Simulation summary

Task: estimate the r²SCAN result for AgSb₅O₁₃ in Cmcm.
Answer: calculated smallest direct gap including spin–orbit coupling (SOC) 0.88 eV

Q: What does r²SCAN give for chalcopyrite silver gallium telluride (ε_biax = +3% in the (110) plane)?
A: The lowest q = 0 optical phonon frequency ν_opt (minus sign if imaginary) is 31.83 cm^-1.

Q: What does PBEsol give for Pb₂GeO₄ (lead orthogermanate) in Pnma?
A: The average volume per atom is 16 Å^3/atom.

Task: estimate the r²SCAN result for SrCu₆Sb₂ in P4/mmm.
Answer: orbital-resolved DOS at EF for Sr 4d (eV⁻¹ per Sr atom) 0.26, orbital-resolved DOS at EF for Cu 3d (eV⁻¹ per Cu atom) 0.11, orbital-resolved DOS at EF for Sb 5s (eV⁻¹ per Sb atom) 0.025 and orbital-resolved DOS at EF for Sb 5p (eV⁻¹ per Sb atom) 0.52

Task: estimate the PBEsol result for Ge₂Sn₂Si₃C in Amm2.
Answer: E_form 0.3 eV/atom

Q: What does r2SCAN+U+rVV10 give for KAg₂CrCl₆ in R3?
A: The ΔE_hull is 51 meV per atom and the crystallographic density Dx is 3.57 g/cm^3.

Task: estimate the r²SCAN result for i-MAX Sc₂V₄Al₃C₃ in C2/c.
Answer: saturation magnetisation μ_0M_s 0.053 T and P(EF) 14 %

Q: What does r2SCAN+rVV10 give for GaSnSe in R3̄m?
A: The plasma energy is 2.12 eV, the rms band velocity at the Fermi level is 4.85 ×10⁵ m/s, the bulk resistivity × electron mean free path is 60.2 ×10⁻¹⁶ Ω m², the smallest principal plasma frequency is 1.20 eV, the largest intraband plasma frequency is 2.45 eV and the product of resistivity and electron mean free path along the most favourable axis is 48.4 ×10⁻¹⁶ Ω m².

Q: What does r²SCAN give for La2Au3SnGe4 in P-4m2?
A: The electric field gradient Vzz at La is -1.54 ×10²¹ V/m², the La quadrupolar asymmetry parameter ηQ is 0.53, the magnitude of e²qQ/h at the La site is 7.69 MHz, the highest ν_NQR(La) is 1.60 MHz, the electric field gradient Vzz at Sn is -19.1 ×10²¹ V/m² and the Sn quadrupolar asymmetry parameter ηQ is 0.00.

Q: What does r²SCAN give for half-Heusler TiRhBi?
A: The calculated smallest direct gap including spin–orbit coupling (SOC) is 1.62 eV.

Q: What does r2SCAN+rVV10 give for Ba₆AuBi₂I₃ in C2/m?
A: The calculated minimum direct band gap is 0.26 eV and the calculated energy gap including spin-orbit interaction is 0.08 eV.

Task: estimate the HSE06 result for a Hf₄MoGe₃(100) slab in I4/mcm (10.4 Å thin film).
Answer: work function φ 4.0 eV